Calculated properties

Pm-3m FeNi3(111) on P63/mmc BaAgSb(0001) by r2SCAN+rVV10 (remark: this method failed a lab check: work of separation) => work of separation 0.89 J/m²
PdTiSi [#129] by GGA-PBEsol => volume 14.7 Å³/atom
C6H8BrNO [#14] by r2SCAN+rVV10 => electron mass (along b) 1.5 m_e, electron mass (along a) 2.1 m_e, electron mass (normal to the ab plane) 18 m_e
Li4P2S6 [P-3m1], N on S's site, site 6i at 0.44 0.56 0.75, in the growth that favours it most by r2SCAN with HSE06 band edges => formation energy with Fermi level in mid gap 1.48 eV